Computed values

crystal  symmetry  case  functional  remark  result
Pd3CuAu  C2/c  -  r²SCAN  -  reflectivity (450 nm) 56 %; reflectivity (550 nm) 63 %; reflectivity (633 nm) 66 %; reflectivity (650 nm) 67 %
CoNi4Rh4  I4/mmm  -  r²SCAN  -  width of the hyperbolic region 0.00 eV; ⟨ε2^inter⟩ (800–2500 nm) 67
tetragonal IrMoTi2  P4/mmm  -  r²SCAN  -  g(EF) 0.63 per eV per atom
tetragonal Ir6WSc  P4/mmm  -  r²SCAN  -  density of states at the Fermi energy including spin-orbit interaction 0.48 per eV per atom; cohesion energy calculated with SO coupling 6.82 eV atom⁻¹
Ir2In2B  Immm  -  r²SCAN  -  EFG tensor eigenvalue Vzz for In -8.60 ×10²¹ V/m²; asymmetry parameter η of the In EFG tensor 0.12; modulus of the indium nuclear quadrupole coupling e²Qq/h 161 MHz; max. NQR freq. (In) 26.7 MHz; EFG tensor eigenvalue Vzz for B 2.72 ×10²¹ V/m²
monoclinic UPb2Rb3Se6  C2/m  -  r2SCAN+rVV10  -  maximum spin moment within an atomic sphere 1.36 Bohr magnetons
rhombohedral Ti2PS2  R-3m  -  r2SCAN+rVV10  metallic, and in good metals electrons carry most of the heat  ratio of bulk modulus to shear modulus 1.59; longitudinal wave velocity 5.37 km/s; transverse elastic wave velocity vt 3.14 km/s; average sound velocity 3.48 km/s; Debye characteristic temperature 397 K; minimum lattice contribution to the thermal conductivity 0.95 W m⁻¹ K⁻¹
monoclinic ordered Mg0.25Cd0.25Zn0.5S  Cm  -  r²SCAN  -  calculated energy gap 2.47 eV
monoclinic Ti2SrO5  C2  -  r²SCAN  -  formation energy per atom -3.39 eV atom⁻¹
BaAu2SnS4  C2221  Al on Sn's site  HSE  -  (-/0) CTL above the VBM 0.05 eV; (-/0) CTL below the CBM 1.43 eV
orthorhombic lanthanum carbide  Immm  (011) face  r2SCAN+rVV10  -  E_surf 1.18 J m⁻²
tetragonal ZrOTe  P4/nmm  -  rVV10  -  hole effective mass (harmonic mean over directions) 0.446 m₀
cubic MnUBa2S6  Fm-3m  [110] axis strained by +1.5%, remaining dimensions unchanged  GGA-PBEsol  -  net spin moment 0.50 μB per atom
monoclinic PtPd3Sb  C2/m  -  r²SCAN  -  ε″ (interband, 3 eV) 11; ε″ (interband, 5 eV) 6.5
NbVC  P3m1  neutral C vacancy (next to 6 V), 36-atom cell  HSE  -  DOS within ~0.4 eV of EF 0.443 states/eV per atom
P212121 GeF2(011) on F-43m InSb(110)  -  -  r2SCAN+rVV10  -  work per unit area to separate the interface into two free surfaces 0.22 J m⁻²; minimum atom–atom distance between film and substrate 2.35 Å; interfacial dipole shift -0.03 eV
monoclinic GaPt6Ba2Sb  C2/m  -  r²SCAN  -  g(EF) 0.31 per eV per atom
C4H6O2  Fdd2  -  r2SCAN+D3(BJ)  doubtful  average volume per atom 9.0 A^3/atom
ZrCoBi(100) (F-43m) on top of sodium fluoride (100) (Fm-3m)  -  -  r2SCAN+rVV10  -  work per unit area to separate the interface into two free surfaces 0.49 J m⁻²; minimum atom–atom distance between film and substrate 2.02 Å; interfacial dipole shift 1.22 eV
monoclinic SnPd8Sb2  C2/m  -  r²SCAN  -  calculated energy gap 0.00 eV
orthorhombic TaCrBiO6  Cmm2  -  r2SCAN+U  -  Cr spin moment magnitude (with SOC) 2.41 Bohr magnetons
tetragonal PtLi2Cl4  P4/mmm  -  r²SCAN  -  energy spacing of the two uppermost valence bands 0.71 eV
Fm-3m Co2MnGe(100) on Fd-3m PrMg2(100)  -  -  r2SCAN+rVV10  -  work per unit area to separate the interface into two free surfaces 2.64 J m⁻²; minimum atom–atom distance between film and substrate 2.55 Å; ΔΦ (Co2MnGe relative to PrMg2) 1.20 eV
tetragonal NbTaHfC3  I4mm  -  SevenNet-l3i5 (machine-learned potential)  -  lowest ω_opt(Γ) (< 0 if imaginary) 108.4 1/cm
orthorhombic IrRu5W2  Amm2  -  r²SCAN  -  Debye temperature from elastic constants 485.3 K
monoclinic InAg2S3  Cc  -  r²SCAN  -  average Ag Bader charge 0.48 e; average In Bader charge 1.33 e; average S Bader charge -0.76 e
Ca4Zn2In  R-3m  -  r²SCAN  -  bare plasma frequency ωpl 3.20 eV; Fermi-surface rms average of vF 3.96 ×10⁵ m/s; ρ0 × λ 21.9 ×10⁻¹⁶ Ω m²; smallest principal plasma frequency 3.09 eV; maximum plasma energy ħω_p 3.40 eV; ρλ product along the best axis 21.8 ×10⁻¹⁶ Ω m²
orthorhombic Nb2Bi4SrO11Te  Pmc21  -  r²SCAN  -  modulus of rigidity 45 GPa; Young's modulus 109 GPa
Ca8Al3  P-1  (010) surface, ending in half a plane of Ca2Al over Ca  r²SCAN  -  displacement of surface aluminum atoms away from the middle of the slab -0.30 Å
bismuth oxyfluoride (001) (P4/nmm) on top of germanium(100) (Fd-3m)  -  -  r2SCAN+rVV10  -  work per unit area to separate the interface into two free surfaces 0.328 J m⁻²; minimum atom–atom distance between film and substrate 2.02 Å; interfacial dipole shift -0.623 eV
MgGaBi  Pnma  -  r2SCAN+rVV10  -  dNN(Mg–Bi) 2.93 Å; dNN(Ga–Bi) 2.95 Å
cubic Tm2CaO4  Fd-3m  -  HSE  -  κph at 300 K along the most thermally conductive direction, from the BTE at the HSE06 level 14.74 W m⁻¹ K⁻¹